* TaNb3Mo (P-1): r2SCAN volume of the unit cell (10 atoms) 175.0 Å³
* W₄S₇Se (P3m1): PBE+D3(BJ) unit cell volume (12 atoms) 212.4 Å³, volume per atom 17.70 Å³
* BaGe2V2O8 (P-3m1): PBE+U volume of the unit cell 239.2 Å³, number of formula units Z 1
* In3PAs2 (Pmm2): PBEsol volume of the conventional unit cell (12 atoms) 326.9 Å³
* GaSrGe (P6̄m2): PBEsol unit cell volume 72.43 Å³, number of atoms in the cell 3
* GaBaGe (P3m1): r2SCAN unit cell volume 83.55 Å³, number of formula units Z 1
* L21 InCu₂Y: PBE conventional cell volume (Z = 4) 294.7 Å³
* Cu₅SeS₄ (P3̄m1): r²SCAN+rVV10 unit cell volume 342.4 Å³, number of formula units Z 2
* RbMgVO4 (Pnma): r2SCAN volume of the conventional unit cell 516.3 Å³, number of atoms in the cell 28
* HfSi₂GeSe₈ (Cmm2): LDA volume of the unit cell (24 atoms) 531.6 Å³
* half-Heusler TiPtGe (F-43m): OFR2 conventional cell volume (12 atoms) 207.8 Å³, volume per atom 17.32 Å³
* Nb₂AlScTe₆ (P3̄m1): r²SCAN+rVV10 unit cell volume 2256 Å³, number of atoms in the cell 80
* Sn₂Zn₃Ru₂ (Pnma): r²SCAN+rVV10 cell volume V 462.0 Å³, number of formula units Z 4
* Ge₅Si (Imm2): PET-OMAD-S (machine-learned potential) conventional cell volume (Z = 2) 266.8 Å³
* Al₂Co₈MoTa (P3m1): r2SCAN (remark: doubtful) unit cell volume 147.4 Å³, number of formula units Z 1
* HfF₃ (hafnium trifluoride) (P6₃/mcm): r²SCAN+rVV10 unit cell volume 113.0 Å³, number of atoms in the cell 8
* Ru2MnGe (Fm-3m): rev-vdW-DF2 unit cell volume (16 atoms) 212.6 Å³, volume per atom 13.29 Å³
* Ba₃CoC₃N₃ (P6₃/m): r2SCAN conventional cell volume (Z = 2) 411.2 Å³
* Ti2AuC (R3m): HSE12s conventional cell volume (hexagonal axes, 12 atoms) 164.5 Å³
* TaAl₂SbO₈ (P2): PBE volume of the conventional unit cell (Z = 1) 124.9 Å³
* Sr2MnZnO2S2 (P3m1): PBEsol cell volume 152.9 Å³, number of atoms in the cell 8
* CuLi₂Sb (F4̄3m): PBE unit cell volume (Z = 4) 255.7 Å³
* PtPdSi (F4̄3m): PET-OMAD-S (machine-learned potential) unit cell volume 181.1 Å³, number of atoms in the cell 12
* ScInN₂ (P3̄m1): LDA cell volume 108.2 Å³, number of atoms in the cell 8, volume per atom 13.52 Å³